Computed values

| Crystal | Space group | Case | Method | PL FWHM (300 K, electron capture, initial charge 0) [eV] |
|---|---|---|---|---|
| CaGaO(BO3) | Ccc2, #37 | Be atom occupying a B lattice site | r2SCAN with HSE06 band edges | 0.91 |